Computed values

- FeSbSe (space group P21/c, No. 14), Vac_Sb, optimal growth conditions for forming the defect: r²SCAN with HSE06 band edges (remark: further charges may be stable) E_f(q = +2, EF = E_VBM) 0.48 eV, E_f(q = 0, EF = E_VBM) 1.78 eV, E_f(q = -1, EF = E_VBM) 2.62 eV, E_f(q = -2, EF = E_VBM) 3.33 eV, E_f(q = -3, EF = E_VBM) 4.58 eV
- La(CN2)Cl (space group P21/m, No. 11), N_i, chemical potentials set by the host's decomposition products: r²SCAN with HSE06 band edges (remark: further charges may be stable) E_f(q = +3, EF = E_VBM) 2.05 eV, E_f(q = +2, EF = E_VBM) 2.52 eV, E_f(q = +1, EF = E_VBM) 3.83 eV, E_f(q = 0, EF = E_VBM) 4.96 eV, E_f(q = -1, EF = E_VBM) 6.92 eV, E_f(q = -2, EF = E_VBM) 10.03 eV
- LaMg3Bi3 (space group R-3, No. 148), Li_Mg, optimal growth conditions for forming the defect: r²SCAN+rVV10 with HSE06 band edges E_f(q = 0, EF = E_VBM) 0.79 eV, E_f(q = -1, EF = E_VBM) 0.80 eV
- Sb2Se3 (space group C2/m, No. 12), Vac_Sb, Wyckoff 4i, x = 0.11, y = 0, z = 0.45, growth conditions giving the defect its lowest formation energy: r²SCAN+rVV10 with HSE06 band edges E_f(q = +1, EF = E_VBM) 0.66 eV, E_f(q = -1, EF = E_VBM) 1.26 eV, E_f(q = -3, EF = E_VBM) 1.45 eV
- Zn2SnO4 (space group Cmmm), Zn on Sn's site, in the growth that favours it most: r²SCAN with HSE06 band edges E_f(q = -1, EF = E_VBM) 3.76 eV, E_f(q = -2, EF = E_VBM) 5.33 eV
- thortveitite (Sc2Si2O7) (space group C2/m), O vacancy, site 2c at 0 0 0.5, in the growth that favours it most: r²SCAN with HSE06 band edges (remark: further charges may be stable) E_f(q = +2, EF = E_VBM) -6.69 eV, E_f(q = 0, EF = E_VBM) 0.92 eV
- MgGa4O7 (space group C2/c), Zn on Ga's site, site 8f at 0.12 0.44 0.71, in the growth that favours it most: r²SCAN with HSE06 band edges E_f(q = +1, EF = E_VBM) 1.85 eV, E_f(q = 0, EF = E_VBM) 1.89 eV, E_f(q = -1, EF = E_VBM) 3.55 eV
- DyNbO4 (space group I41/a, No. 88), Cl_O, optimal growth conditions for forming the defect: r²SCAN with HSE06 band edges E_f(q = 0, EF = E_VBM) 2.40 eV, E_f(q = -1, EF = E_VBM) 6.81 eV
- Ag2InGaO4 (space group P-3m1, No. 164), Ga_In, chemical potentials set by the host's decomposition products: r²SCAN with HSE06 band edges (remark: Its formation energy is below zero at every Fermi level, so either the crystal takes up this defect in bulk, or a competing phase that would limit it isn't listed) E_f(q = 0, EF = E_VBM) -0.41 eV
- Cd2B2O5 (space group P-1, No. 2), Cd_i, optimal growth conditions for forming the defect: r²SCAN with HSE06 band edges (remark: further charges may be stable) E_f(q = +2, EF = E_VBM) -3.10 eV, E_f(q = +1, EF = E_VBM) 0.17 eV, E_f(q = 0, EF = E_VBM) 3.31 eV
- CsTbZnSe3 (space group Cmcm, No. 63), Li_Zn, optimal growth conditions for forming the defect: r²SCAN+rVV10 with HSE06 band edges (remark: further charges may be stable) E_f(q = +1, EF = E_VBM) 0.87 eV, E_f(q = 0, EF = E_VBM) 0.74 eV, E_f(q = -1, EF = E_VBM) 1.05 eV
- Rb2PdF6 (space group Fm-3m, No. 225), Vac_F, optimal growth conditions for forming the defect: r²SCAN with HSE06 band edges E_f(q = 0, EF = E_VBM) 0.71 eV, E_f(q = -1, EF = E_VBM) 5.04 eV
- Mg5(BO3)3F (space group Pnma, No. 62), F_O, Wyckoff 8d, x = 0.01, y = 0.14, z = 0.81, optimal growth conditions for forming this defect: r²SCAN with HSE06 band edges E_f(q = +1, EF = E_VBM) -2.59 eV, E_f(q = 0, EF = E_VBM) 2.79 eV, E_f(q = -1, EF = E_VBM) 7.43 eV
- GeAs2-type SiP2, As_P, lattice site 4h, frac. coords 0.11 0.61 0.5, in the growth limit where the defect forms most readily: r²SCAN+rVV10 with HSE06 band edges (remark: Its formation energy is below zero at every Fermi level, so either the crystal takes up this defect in bulk, or a competing phase that would limit it isn't listed) E_f(q = 0, EF = E_VBM) -0.13 eV
- Ca4(CN2)N2 (space group Pnma), O on N's site, site 4c at 0.5 0.25 0.62, in the growth that favours it most: r²SCAN with HSE06 band edges E_f(q = +1, EF = E_VBM) -1.37 eV
- fresnoite (Ba2TiSi2O8), H_i, optimal growth conditions for forming the defect: r²SCAN with HSE06 band edges E_f(q = +1, EF = E_VBM) -2.38 eV, E_f(q = 0, EF = E_VBM) 1.96 eV, E_f(q = -1, EF = E_VBM) 6.08 eV
- wurtzite CdTe (space group P63mc), I on Te's site, in the growth that favours it most: r²SCAN+rVV10 with HSE06 band edges E_f(q = +1, EF = E_VBM) -0.69 eV, E_f(q = 0, EF = E_VBM) 0.91 eV, E_f(q = -1, EF = E_VBM) 3.09 eV
- BaCaMgSbP (space group Cmc21, No. 36), Vac_Ca, optimal growth conditions for forming the defect: r²SCAN+rVV10 with HSE06 band edges (remark: further charges may be stable) E_f(q = +3, EF = E_VBM) 3.61 eV, E_f(q = +2, EF = E_VBM) 3.31 eV, E_f(q = +1, EF = E_VBM) 4.01 eV, E_f(q = 0, EF = E_VBM) 3.58 eV, E_f(q = -2, EF = E_VBM) 4.03 eV
- defect chalcopyrite CdAl2Te4, In_Cd, optimal growth conditions for forming the defect: r²SCAN+rVV10 with HSE06 band edges E_f(q = +1, EF = E_VBM) -1.11 eV, E_f(q = 0, EF = E_VBM) 0.74 eV, E_f(q = -1, EF = E_VBM) 2.69 eV
- HgCd3Se4 (space group Pmn21, No. 31), Li_Hg, optimal growth conditions for forming the defect: r²SCAN+rVV10 with HSE06 band edges E_f(q = +1, EF = E_VBM) 1.43 eV, E_f(q = 0, EF = E_VBM) 0.84 eV, E_f(q = -1, EF = E_VBM) 0.89 eV
- HgZnS2 (space group Pmn21, No. 31), Hg_Zn, optimal growth conditions for forming the defect: r²SCAN with HSE06 band edges E_f(q = 0, EF = E_VBM) 0.09 eV
- Sc(TeO3)F (space group Pnna, No. 52), O_F, optimal growth conditions for forming the defect: r²SCAN with HSE06 band edges (remark: further charges may be stable) E_f(q = 0, EF = E_VBM) 1.55 eV, E_f(q = -1, EF = E_VBM) 2.68 eV
- Bi2O2(SeO4) (space group Ccce), interstitial Li, in equilibrium with the phases into which the crystal would decompose: r²SCAN with HSE06 band edges (remark: further charges may be stable) E_f(q = +1, EF = E_VBM) -0.13 eV
- Ga4TiO8 (space group C2/m, No. 12), Cl_O, Wyckoff 4i, x = 0.44, y = 0, z = 0.08, growth conditions giving the defect its lowest formation energy: r²SCAN with HSE06 band edges (remark: further charges may be stable) E_f(q = +1, EF = E_VBM) -2.42 eV